DFT results

Al$_{3}$InAs$_{4}$ [P$\bar{4}$3m], at a pressure of 1.5 GPa
functional: PBEsol
remark: without LO-TO splitting
maximum zone-center phonon frequency (no LO-TO splitting): 368 cm⁻¹

SrPt2Hg3 [P6/mmm], +2.25% shear strain between [0001] and [11-20]
functional: PBEsol
remark: without LO-TO splitting
maximum zone-center phonon frequency (no LO-TO splitting): 175 cm⁻¹

TiO2 [Pna21]
functional: HISS
remark: without LO-TO splitting
maximum zone-center phonon frequency (no LO-TO splitting): 1057 cm⁻¹
experiment: TiO2 (rutile, P42/mnm): highest zone-centre phonon 826 cm⁻¹ (Raman-active B2g mode)

RuNO$_{2}$F$_{6}$ [Cmmm], at a pressure of 1.5 GPa
functional: rVV10
remark: doubtful: it relaxed to a cell whose proportions differ from the given one's by over 8%; without LO-TO splitting
maximum zone-center phonon frequency (no LO-TO splitting): 2319 cm⁻¹

WSe$_{3}$ [Im$\bar{3}$], -3% biaxial strain parallel to (001)
functional: PBEsol
remark: without LO-TO splitting
maximum zone-center phonon frequency (no LO-TO splitting): 296 cm⁻¹

SrTe$_{2}$ [I4/mcm]
functional: r2SCAN+rVV10
remark: without LO-TO splitting
maximum zone-center phonon frequency (no LO-TO splitting): 183 cm⁻¹

CuHgMn$_{2}$O$_{6}$ [P$\bar{1}$]
functional: r2SCAN+U
remark: without LO-TO splitting
maximum zone-center phonon frequency (no LO-TO splitting): 684 cm⁻¹

Bi$_{2}$ZrO$_{5}$ [Cmc2$_{1}$]
functional: PBEsol
remark: without LO-TO splitting
maximum zone-center phonon frequency (no LO-TO splitting): 780 cm⁻¹

MoRhPt [I4mm]
functional: PBEsol
remark: without LO-TO splitting
maximum zone-center phonon frequency (no LO-TO splitting): 253 cm⁻¹

Ba$_{4}$TeSe$_{3}$ [Pmmm]
functional: r2SCAN+rVV10
remark: without LO-TO splitting
maximum zone-center phonon frequency (no LO-TO splitting): 136 cm⁻¹

Ba$_{2}$MnO$_{3}$ [Immm]
functional: HSE06
remark: without LO-TO splitting
maximum zone-center phonon frequency (no LO-TO splitting): 481 cm⁻¹

Au$_{2}$HgGeS$_{4}$ [I$\bar{4}$2m]
functional: PET-OMAD-S+D3(BJ) (machine-learned potential)
remark: without LO-TO splitting
maximum zone-center phonon frequency (no LO-TO splitting): 344 cm⁻¹